Computed values

## orthorhombic NiPtMo2 [Pmmm]
PET-OMat-S (machine-learned potential) results
bulk modulus: 238 GPa

## monoclinic Sb3GaSe4Te2 [Cm], sheet, 2-layer
r2SCAN+D3(BJ) results
cleavage energy: 0.33 J/m2